First-principles data

At the r2SCAN+rVV10 level, ZnCd2Se2S [Cmc2_1] shows a unit cell volume (24 atoms) of 601.0 Å³.
At the PBE level, zinc monoselenide shows a cell volume of 188.4 Å³ and a number of formula units Z of 4.
At the PET-OMat-S (machine-learned potential) level, Al3P2Sb [Imm2] shows a unit cell volume (12 atoms) of 282.7 Å³.
According to PET-MAD-S 1.6 (machine-learned potential), Cu2Si [P-62m] has a volume of the conventional unit cell (9 atoms) of 107.8 Å³ and a volume per atom of 11.98 Å³.
At the r2SCAN level, Au2CuHf2 [I4/mmm] shows a volume of the unit cell of 177.8 Å³ and a number of atoms in the cell of 10.
According to vdW-DF-cx, Tl2S [R3m] has a unit-cell volume (hexagonal axes) of 269.6 Å³ and a number of formula units Z of 3.
At the PET-MAD-S 1.6 (machine-learned potential) level, FrAg3S2 [P-3m1] (remark: doubtful: it relaxed to a cell whose proportions differ from the given one's by over 8%) shows a conventional cell volume (Z = 1) of 192.6 Å³.
According to SevenNet-l3i5 (machine-learned potential), K2NaOCl [P4/mbm] has a volume of the conventional unit cell (10 atoms) of 251.0 Å³.
According to r2SCAN+rVV10, C9H9CuIN3 [P-1] has a conventional cell volume (46 atoms) of 502.8 Å³.
According to r2SCAN, RuMgGe [P4/nmm] has a unit cell volume (6 atoms) of 103.4 Å³.
According to HSE06, Fe2NbZr [P4/mmm] (remark: doubtful) has a volume of the conventional unit cell of 67.57 Å³ and a number of formula units Z of 1.
According to B3LYP, monoclinic lanthanum dititanate has a cell volume V of 579.0 Å³, a number of atoms in the cell of 44 and a volume per atom of 13.16 Å³.
At the PBEsol level, Ga2Pd4CdMg [P4/mmm] shows a conventional cell volume (8 atoms) of 120.5 Å³.
At the vdW-DF-cx level, GaMg2AgO4 [I-42m] shows a unit-cell volume (Z = 2) of 207.7 Å³.
According to r2SCAN+rVV10, Hg3OCl [I2_13] has a cell volume of 900.0 Å³, a number of atoms in the cell of 40 and a volume per atom of 22.50 Å³.
According to r2SCAN+U, Cs2ZnMnF6 [Fm-3m] has a unit-cell volume of 623.6 Å³ and a number of formula units Z of 4.
According to r2SCAN, manganese(IV) oxide [I4_1/amd] has a unit cell volume (12 atoms) of 121.4 Å³.
According to r2SCAN+D3(BJ), TaZnNO2 [I4/mcm] has a cell volume of 225.7 Å³, a number of atoms in the cell of 20 and a volume per atom of 11.28 Å³.
According to r2SCAN, Be4KAs3 [P4/mmm] has a volume of the unit cell (8 atoms) of 139.5 Å³ and a volume per atom of 17.43 Å³.
According to r2SCAN, sodium aluminum dioxide [Cm] has a unit cell volume of 689.4 Å³ and a number of atoms in the cell of 56.
According to AM05, Ag3Au3O4 [R-3m] has a unit-cell volume (hexagonal axes) of 481.1 Å³ and a number of atoms in the cell of 30.
At the PBE level, Rb3TaSe4 [I-42m] shows a conventional cell volume of 750.7 Å³, a number of atoms in the cell of 16 and a volume per atom of 46.92 Å³.
At the r2SCAN+rVV10 level, C5H9ClI5N5O [P-1] shows a volume of the unit cell of 848.1 Å³ and a number of formula units Z of 2.
At the r2SCAN+rVV10 level, IrInFeS5 [C2/m] shows a unit cell volume of 639.7 Å³ and a number of formula units Z of 4.